{"compound": "CaRh2O4", "space_group": "Pnma, No. 62", "method": "Boltzmann equation in the hybrid HSE06", "proportion of lattice thermal conductivity due to interband phonon tunnelling at 300 K (Boltzmann transport, HSE06) [%]": 2.01, "anisotropy factor κ_lat(max)/κ_lat(min) at T = 300 K from the BTE with the HSE06 hybrid functional": 3.92, "lattice thermal conductivity along the least conductive direction at 300 K (BTE, HSE06) [W/m-K]": 10.35, "average phonon linewidth-to-frequency ratio at 300 K from the Boltzmann transport equation with HSE06 [%]": 0.76, "HSE06 lattice thermal conductivity κ_lat at 300 K, averaged over x, y and z [W/m-K]": 21.6}
{"compound": "Ca2Sc2Sn2O", "space_group": "I4/mmm", "method": "Boltzmann equation in the hybrid HSE06", "proportion of lattice thermal conductivity due to interband phonon tunnelling at 300 K (Boltzmann transport, HSE06) [%]": 3.17, "mean fractional phonon linewidth ⟨Γ/ω⟩ at T = 300 K from HSE06 [%]": 1.8}
{"compound": "LiNi3O4", "space_group": "C2/m", "method": "Boltzmann equation in the hybrid HSE06", "proportion of lattice thermal conductivity due to interband phonon tunnelling at 300 K (Boltzmann transport, HSE06) [%]": 7.13, "average phonon linewidth-to-frequency ratio at 300 K from the Boltzmann transport equation with HSE06 [%]": 2.19}
{"compound": "MgCN2", "space_group": "R-3m", "method": "Boltzmann equation in the hybrid HSE06", "proportion of lattice thermal conductivity due to interband phonon tunnelling at 300 K (Boltzmann transport, HSE06) [%]": 1.21, "anisotropy factor κ_lat(max)/κ_lat(min) at T = 300 K from the BTE with the HSE06 hybrid functional": 1.33, "lattice thermal conductivity along the least conductive direction at 300 K (BTE, HSE06) [W/m-K]": 19.77, "average phonon linewidth-to-frequency ratio at 300 K from the Boltzmann transport equation with HSE06 [%]": 1.19, "HSE06-BTE ⟨κl⟩ at 300 K [W/m-K]": 21.92, "orientation-averaged phonon thermal conductivity at 300 K for a crystallite size of 20 nm, calculated with the HSE06 hybrid functional [W/m-K]": 10.82}
{"compound": "CuCd2GaTe4", "space_group": "I-42m, No. 121", "method": "Boltzmann equation in the hybrid HSE06", "proportion of lattice thermal conductivity due to interband phonon tunnelling at 300 K (Boltzmann transport, HSE06) [%]": 2.22, "anisotropy factor κ_lat(max)/κ_lat(min) at T = 300 K from the BTE with the HSE06 hybrid functional": 1.02, "lattice thermal conductivity along the least conductive direction at 300 K (BTE, HSE06) [W/m-K]": 4.19, "average phonon linewidth-to-frequency ratio at 300 K from the Boltzmann transport equation with HSE06 [%]": 1.67, "HSE06 lattice thermal conductivity κ_lat at 300 K, averaged over x, y and z [W/m-K]": 4.22}